## anti-K2NiF4-type Bi2Ca4O, +1.5% (100) biaxial strain
AM05 results
effective mass of electrons: 0.20 m₀

## ZnCO3(10-14) grown on La2Pd2O5(111)
r2SCAN+rVV10 results
work of separation per unit area: 1.29 J m-2
shortest nearest-neighbor distance across the interface: 1.99 angstrom
interface dipole barrier: 0.936 eV

## monoclinic Ga2RhSc2 [C2/m, #12]
r²SCAN results
C44: 64.8 GPa
C55: 61.6 GPa
C66: 48.4 GPa
C15: 0.2 GPa
C25: 12.1 GPa
C35: -0.4 GPa

## monoclinic CoGa [C2/m, #12]
r²SCAN results
bulk elastic modulus: 156 GPa